First-principles data

monoclinic Zn3P2O8 (#15) by HSE06@PBE → calculated Eg^dir 5.307 eV